Crystal & Space group & Theory & Result \\
\hline
CaCdSe2 & Pmn21 & DFT-r2SCAN & volume of the conventional unit cell 665.5 Å³; number of atoms in the cell 24 \\
O12 Se3 W1 & C2 & DFT-r2SCAN & volume of the conventional unit cell (32 atoms) 310.4 Å³ \\
orthorhombic SrSnO$_3$ & Pnma & DFT-r2SCAN & volume of the conventional unit cell (Z = 4) 265.2 Å³ \\
Al2 B3 N3 Sb2 & R3m & vdW-DF2 & volume of the conventional unit cell (hexagonal axes) 426.6 Å³; number of atoms in the cell 30 \\
Mg1 N3 Ti2 & Immm & DFT-r2SCAN & volume of the conventional unit cell (Z = 2) 114.7 Å³; volume per atom 9.560 Å³ \\
Ba2Cu2SO3 & Fmmm & DFT-HSE06 & volume of the conventional unit cell 563.2 Å³; number of formula units Z 4; volume per atom 17.60 Å³ \\
Mg1 O1 & P6$_3$mc & rigid-ion Morse (force field) & volume of the conventional unit cell (12 atoms) 145.4 Å³ \\
Ag4 Hg1 & Immm & PET-MAD-S 1.6 (machine-learned potential) & volume of the conventional unit cell (10 atoms) 182.7 Å³ \\
GaS & P42/m & r²SCAN+rVV10 & volume of the conventional unit cell 1351 Å³; number of formula units Z 20 \\
α-Ta$_2$C & P$\bar{3}$m1 & DFT-r2SCAN & volume of the conventional unit cell (3 atoms) 41.53 Å³ \\
Cr1 Ta11 & Cmmm & N12 & volume of the conventional unit cell (Z = 2) 412.2 Å³; volume per atom 17.17 Å³ \\
VMo2CrO6 & R3 & DFT-r2SCAN & volume of the conventional unit cell (hexagonal axes) 293.3 Å³; number of formula units Z 3 \\
CrIr5 & Cmmm & MACE-MPA-0 (machine-learned potential) & volume of the conventional unit cell (12 atoms) 169.8 Å³ \\
Ba2HfZrO6 & Fm-3m & DFT-PBEsol & volume of the conventional unit cell 581.9 Å³; number of atoms in the cell 40 \\
Al1 La1 O6 Y2 & Pmn2$_1$ & DFT-PBEsol & volume of the conventional unit cell 273.3 Å³; number of formula units Z 2 \\
O3 Sr1 Ti1 & R3m & DFT-PBE & volume of the conventional unit cell (hexagonal axes) 184.6 Å³; number of formula units Z 3 \\
Ba2EuReO6 & I4/m & DFT-r2SCAN & volume of the conventional unit cell (20 atoms) 306.2 Å³; volume per atom 15.31 Å³ \\
ordered Mo$_{0.5}$W$_{0.5}$Cr$_5$ & P$\bar{1}$ & DFT-r2SCAN & volume of the conventional unit cell 145.8 Å³; number of atoms in the cell 12 \\
RuWO4N & C2/c & r²SCAN+rVV10 & volume of the conventional unit cell 617.7 Å³; number of formula units Z 8 \\
H6 Lu1 Rh1 & R$\bar{3}$m & DFT-PBEsol & volume of the conventional unit cell (hexagonal axes) 181.8 Å³; number of atoms in the cell 24 \\
Ag7 Bi8 Cs1 F32 & I4/mmm & r²SCAN0 & volume of the conventional unit cell (96 atoms) 1489 Å³ \\
SnGeO4 & Pmn21 & DFT-PBEsol & volume of the conventional unit cell 129.3 Å³; number of formula units Z 2 \\
S4 Se4 Sn3 Zr1 & P2/m & rev-vdW-DF2 & volume of the conventional unit cell 294.6 Å³; number of formula units Z 1 \\
NaLaHf2O6 & I-42m & DFT-PBE & volume of the conventional unit cell (20 atoms) 272.1 Å³ \\